fluorite-type HgF2; rVV10; cell volume V: 178.4 Å³; number of atoms in the cell: 12; volume per atom: 14.87 Å³
ZrHfC2 (R-3m); LDA; cell volume V (hexagonal axes): 146.9 Å³; number of formula units Z: 3
CuIr4Ti (F-43m); r2SCAN; unit-cell volume: 372.7 Å³; number of atoms in the cell: 24; volume per atom: 15.53 Å³
Tl3NaTe4 (I422); r2SCAN+rVV10; cell volume (16 atoms): 512.0 Å³